According to r2SCAN, PbCsBr<sub>3</sub> [Cmcm] (+2.4% biaxial strain in the (010) plane) has a longest center-to-vertex distance in the Br coordination polyhedron of 3.071 Å and an ε<sub>zz</sub> (z normal to the (010) plane) of -4.049 %.